Computed values

At the r2SCAN+rVV10 level, orthorhombic Li₆AlSb₃ [Imm2] shows a crystal density of 3.50 g/cm^3 and a cohesive energy of the solid of 2.82 eV atom⁻¹. At the r2SCAN meta-GGA level, tetragonal CaLa₂InH [P4/mmm] shows a crystal density of 5.48 g/cm^3, a decomposition energy ΔE_d (compound minus competing phases) of 116 meV/atom, a cohesive energy of the solid of 3.38 eV atom⁻¹ and a DOS at E_F of 0.79 per eV per atom.